r2SCAN+D3 predicts that Ba8Sn4S15 in Pca2_1 has a volume of the unit cell of 6223 Å³ and a number of atoms in the cell of 216.

PBEsol+D3 gives Zn5SeTe4 in I-4 a volume of the unit cell of 536.5 Å³ and a number of formula units Z of 2.